Crystal	Symmetry	Functional	Remark	Magnetic moment per formula unit [μB]
orthorhombic CrSI	Pmmn, #59	r2SCAN+rVV10	-	3.0
monoclinic RuCoCsCl6	C2, #5	r2SCAN+U+rVV10	-	0.00
Ta3Te2Cl5	P-1	r2SCAN+rVV10	-	0.00
hexagonal BeEu2Ge3	P6/mmm, #191	r²SCAN	-	0.00
TiTcI2Cl6	Cmmm	r2SCAN+rVV10	-	0.00
tetragonal PrNaO2	I4_1/amd, #141	mBEEF	other calculations of this phase find no net moment	2.0
rhombohedral TiInCuO4	R3m, #160	r²SCAN	-	0.00
orthorhombic FeMnAs	Pnma, #62	r²SCAN	-	0.00
KAg2SbS4	I-42m	r²SCAN	-	0.00
Ho2Ni3Ga5	Cmc21	r²SCAN	4f moments left out	0.00
triclinic Ga2Fe3Mn4	P-1, #2	r²SCAN	-	0.00
monoclinic SnZn24Hg7Se32	Cm, #8	HSEsol	-	0.00
orthorhombic SnZr3C	Cmcm, #63	r2SCAN+rVV10	-	0.00
monoclinic Li16FeTi6NbSi8O41	Pm, #6	r²SCAN	-	0.00
hexagonal PbMnY	P6_3/mmc, #194	HISS	another spin order may be lower	4.75
tetragonal Nb2TaBa2CsO10	P4/mmm, #123	r²SCAN	-	0.00
tetragonal NiMn3As	P-4m2, #115	r²SCAN	-	0.00
monoclinic IrNiZn2O6	P2_1/c, #14	r2SCAN+U	-	0.00
monoclinic Ga2Cr2Se3S3	Cm, #8	rev-vdW-DF2	another spin order may be lower	6.0
AuCdSi3As5	P1	r²SCAN	-	0.00
orthorhombic AuNi4	Immm, #71	rVV10	another spin order may be lower	2.15
A15 GaCr3	-	revPBE+D3	-	0.00
cubic BiRhBa	P2_13, #198	r2SCAN+rVV10	-	0.00
NbH	Fm-3m	GGA-PBE	-	0.00